Li3Pm2TmSe6 in #12; r2SCAN; minimum lithium–selenium bond distance d_min: 2.80 angstrom; minimum thulium–selenium bond distance d_min: 2.83 angstrom; minimum promethium–selenium bond distance d_min: 2.92 angstrom
rock salt TlCl in #225; r2SCAN+rVV10; minimum thallium–chlorine bond distance d_min: 3.18 angstrom
CsNaAg2Cl4 in I222; r2SCAN+rVV10; minimum silver–chlorine bond distance d_min: 2.41 angstrom; minimum sodium–chlorine bond distance d_min: 2.66 angstrom; minimum cesium–chlorine bond distance d_min: 3.40 angstrom
BaCuScTe2S in #63; r2SCAN+rVV10; minimum copper–sulfur bond distance d_min: 2.36 angstrom; minimum copper–tellurium bond distance d_min: 2.60 angstrom; minimum scandium–sulfur bond distance d_min: 2.72 angstrom; minimum barium–sulfur bond distance d_min: 3.21 angstrom